First-principles data

Q: What does PET-MAD-S 1.6 (machine-learned potential) give for Nb5Cu in Cmmm?
A: The volume of the unit cell is 204.8 Å³ and the number of atoms in the cell is 12.

Q: What does r2SCAN give for tetragonal La5Ir2Sn in I4/mcm, no. 140?
A: The volume of the unit cell (Z = 4) is 939.2 Å³.

Task: estimate the r2SCAN result for tetragonal Rh3Ag2Cu2 in I4mm, no. 107.
Answer: volume of the unit cell 198.3 Å³ and number of atoms in the cell 14

Q: What does r²SCAN+U give for Y2MgVO6 in R-3?
A: The volume of the unit cell (hexagonal axes) is 332.1 Å³ and the number of formula units Z is 3.

Q: What does LDA give for hexagonal InGaO3 in P63/mmc?
A: The volume of the unit cell is 112.7 Å³, the number of atoms in the cell is 10 and the volume per atom is 11.27 Å³.

Q: What does HSE06 give for rhombohedral Ba2MgN6C6O6 in R-3, no. 148?
A: The volume of the unit cell (hexagonal axes) is 725.7 Å³ and the number of atoms in the cell is 63.

Task: estimate the r2SCAN result for orthorhombic Li2GeO3 in Cmc21, no. 36.
Answer: volume of the unit cell (24 atoms) 253.4 Å³ and volume per atom 10.56 Å³

Q: What does PBEsol give for orthorhombic Sn3Si5 in Cmm2, no. 35?
A: The volume of the unit cell is 398.0 Å³ and the number of formula units Z is 2.

Task: estimate the r2SCAN result for GaAl4As4P in I-4m2.
Answer: volume of the unit cell 446.8 Å³ and number of formula units Z 2

Q: What does r2SCAN give for W2O3N2 in Pmmn?
A: The volume of the unit cell (Z = 2) is 187.3 Å³ and the volume per atom is 13.38 Å³.

Q: What does r2SCAN give for VNi14Si in P4/mmm?
A: The volume of the unit cell is 169.4 Å³ and the number of formula units Z is 1.

Task: estimate the HSE06 result for α-quartz GeO2 in P3221, no. 154.
Answer: volume of the unit cell (Z = 3) 126.7 Å³

Q: What does r2SCAN give for monoclinic Zn2Ge2As3P in C2, no. 5?
A: The volume of the unit cell is 349.3 Å³ and the number of atoms in the cell is 16.

Q: What does r2SCAN give for hexagonal LiTa3B8 in P6/mmm, no. 191?
A: The volume of the unit cell is 110.3 Å³ and the number of atoms in the cell is 12.

Q: What does r²SCAN+rVV10 give for tetragonal PbSc2O2 in I4/mmm, no. 139?
A: The volume of the unit cell is 172.2 Å³ and the number of formula units Z is 2.

Task: estimate the r²SCAN+D4 result for triclinic (POCl3)(Cl2) in P1, no. 1.
Answer: volume of the unit cell (7 atoms) 203.1 Å³

Q: What does LDA give for orthorhombic Ca3MgOF6 in Pmn21, no. 31?
A: The volume of the unit cell is 285.2 Å³ and the number of atoms in the cell is 22.

Q: What does PBE give for rhombohedral AuBiSSe in R3m, no. 160?
A: The volume of the unit cell (hexagonal axes, 12 atoms) is 280.7 Å³.

Q: What does r2SCAN give for hexagonal TiAu5 in P-62m, no. 189?
A: The volume of the unit cell (Z = 1) is 102.8 Å³.

Task: estimate the r²SCAN+rVV10 result for orthorhombic MgNi2Bi4 in Cmcm, no. 63.
Answer: volume of the unit cell (Z = 4) 670.3 Å³

Q: What does r²SCAN+D3(BJ) give for LaNaOSe in P4/nmm?
A: The volume of the unit cell is 167.1 Å³ and the number of atoms in the cell is 8.

Q: What does r2SCAN give for HfPt3B in Pm-3m?
A: The volume of the unit cell (Z = 1) is 76.30 Å³.

Q: What does r2SCAN give for tetragonal TaMo2C2 in P4/mbm, no. 127?
A: The volume of the unit cell is 113.9 Å³, the number of atoms in the cell is 10 and the volume per atom is 11.39 Å³.

Task: estimate the SevenNet-l3i5 (machine-learned potential) result for rhombohedral CdBi4Sb4Se in R3m, no. 160.
Answer: volume of the unit cell (hexagonal axes, Z = 3) 1245 Å³ and volume per atom 41.50 Å³